La3RhGe2 (Pnma) / r²SCAN / unit cell volume 640.3 Å³ / number of formula units Z 4